Reported measurements

In the laboratory, Nb0.85Mo0.15 (Im-3m, bcc) shows a Sommerfeld coefficient of 6.3 mJ/(mol K²).
In the laboratory, CeIrSi3 (I4mm, BaNiSn3 type, normal state) shows a Sommerfeld coefficient of 100 mJ/(mol K²).
In the laboratory, LaIrSi3 (normal state) shows a Sommerfeld coefficient of 4.6 mJ/(mol K²).
In the laboratory, YbFe4Sb12 (Im-3, polycrystal, filled skutterudite, fit between 5 and 15 K, rises at lower temperature) shows a Sommerfeld coefficient of 75 mJ/(mol K²).
According to lab measurements, IrSi3 (P63mc, hexagonal) has a Sommerfeld coefficient of 0.73 mJ/(mol K²).
According to lab measurements, CeCu2Si2 has a Sommerfeld coefficient of 750 mJ/(mol K²).
In the laboratory, W (from low-temperature heat capacity, 5-15 K) shows a Sommerfeld coefficient of 1.1 mJ/(mol K²).
According to lab measurements, Nb0.974O0.026 (oxygen dissolved in Nb wire) has a Sommerfeld coefficient of 6.7 mJ/(mol K²).
In the laboratory, CeAl2 (antiferromagnetically ordered state) shows a Sommerfeld coefficient of 135 mJ/(mol K²).
In the laboratory, Pt (Fm-3m, fcc) shows a Sommerfeld coefficient of 6.5 mJ/(mol K²).
According to lab measurements, CeCoIn5 has a Sommerfeld coefficient of 350 mJ/(mol K²).
According to lab measurements, Pb has a Sommerfeld coefficient of 3 mJ/(mol K²).
According to lab measurements, USn3 has a Sommerfeld coefficient of 169 mJ/(mol K²).
According to lab measurements, YBa2Cu3O7 (nominal O7-δ) has a Sommerfeld coefficient of 21 mJ/(mol K²).
According to lab measurements, UAuPt4 has a Sommerfeld coefficient of 726 mJ/(mol K²).
According to lab measurements, Re has a Sommerfeld coefficient of 2.4 mJ/(mol K²).
According to lab measurements, Al10V (linear term fitted below 5 K alongside an Einstein term) has a Sommerfeld coefficient of 19 mJ/(mol K²).
In the laboratory, LuNiAl shows a Sommerfeld coefficient of 6.4 mJ/(mol K²).
In the laboratory, C6Li (stage 1) shows a Sommerfeld coefficient of 3.5 mJ/(mol K²).
According to lab measurements, Sc (about 99.8% purity, fit above 1 K) has a Sommerfeld coefficient of 11 mJ/(mol K²).
According to lab measurements, Ti (normal state) has a Sommerfeld coefficient of 3.3 mJ/(mol K²).
According to lab measurements, La0.5Ca0.5Mn0.9Cu0.1O3 (zero magnetic field) has a Sommerfeld coefficient of 12 mJ/(mol K²).
According to lab measurements, Mo (isotope 92Mo, reprocessed to remove carbon, calorimetric) has a Sommerfeld coefficient of 1.8 mJ/(mol K²).
In the laboratory, Al (Fm-3m, fcc) shows a Sommerfeld coefficient of 1.4 mJ/(mol K²).
In the laboratory, U shows a Sommerfeld coefficient of 9.8 mJ/(mol K²).
According to lab measurements, Zn has a Sommerfeld coefficient of 0.63 mJ/(mol K²).
In the laboratory, SrCo2P2 shows a Sommerfeld coefficient of 40 mJ/(mol K²).
According to lab measurements, NpSn3 (Pm-3m, AuCu3 type, paramagnetic state, above the Néel temperature) has a Sommerfeld coefficient of 242 mJ/(mol K²).
In the laboratory, Y0.36Co0.64 (zero field, at 0 K; nominal YCo2 with 36% Y) shows a Sommerfeld coefficient of 10 mJ/(mol K²).
According to lab measurements, UCd11 (above magnetic ordering temperature) has a Sommerfeld coefficient of 840 mJ/(mol K²).
According to lab measurements, Ni (1 to 19 K) has a Sommerfeld coefficient of 7.3 mJ/(mol K²).
In the laboratory, Ti shows a Sommerfeld coefficient of 3.4 mJ/(mol K²).